Calculated properties

- TaW3S2Se6 (space group Pm), neutral W-on-Se antisite (site 5 of 6), 24-atom cell, from the pure elements: rev-vdW-DF2 E$_f$ 5.41 eV
- intermetallic NiBi$_3$ (space group Pnma), neutral V$_\text{Ni}$ center, Ni-rich chemical potentials: r2SCAN+rVV10 E$_f$ 0.31 eV
- ordered Mg$_{0.125}$Cd$_{0.125}$Zn$_{0.75}$O (space group P3m1), neutral V$_\text{O}$ center (site 3 of 4), 32-atom supercell, elemental reference states: r2SCAN+D3(BJ) E$_f$ 4.83 eV
- intermetallic Mg$_{24}$Pt$_{16}$Zn$_9$ (space group R3m), neutral V$_\text{Pt}$ center, Pt-rich chemical potentials: r2SCAN E$_f$ 2.34 eV
- tantalum manganese telluride (TaMnTe$_2$), neutral V$_\text{Te}$ center (4-fold site) in a sheet, 32-atom supercell, elemental reference states: HSE06 (remark: doubtful: it includes the strain energy of another functional's geometry) E$_f$ 1.94 eV
- Ga2Al5As7 (space group Cm), neutral As interstitial, 42-atom cell, from the pure elements: PBEsol E$_f$ 3.27 eV
- Sb$_6$STe$_8$, neutral V$_\text{Te}$ center (site 2 of 3) in a sheet, 30-atom supercell, elemental reference states: r2SCAN E$_f$ 1.21 eV
- YPd4P2 (space group P42/mnm), neutral P vacancy, 28-atom cell, from the pure elements: MS0 (remark: doubtful: it includes the strain energy of another functional's geometry) E$_f$ 1.97 eV
- In$_6$AlP$_6$As (space group R3m), neutral Li$_\text{i}$ center, 42-atom supercell, elemental reference states: SevenNet-l3i5 (machine-learned potential) E$_f$ -0.53 eV
- intermetallic TiNbFe$_4$ (space group F$\bar{4}$3m), neutral Fe$_\text{Ti}$ center, 24-atom supercell, elemental reference states: r2SCAN (remark: doubtful) E$_f$ 0.62 eV
- vanadium niobium oxide (VNb$_4$O$_{12}$) (space group P1), neutral v$_\text{O}$ center (site 12 of 12), 34-atom supercell, elemental reference states: HSE06 (remark: doubtful: it includes the strain energy of another functional's geometry) E$_f$ 4.68 eV
- Rb$_2$AsOF$_5$ (space group I4mm), neutral V$_\text{O}$ center, 36-atom supercell, elemental reference states: HSE06 (remark: doubtful: it includes the strain energy of another functional's geometry) E$_f$ 1.69 eV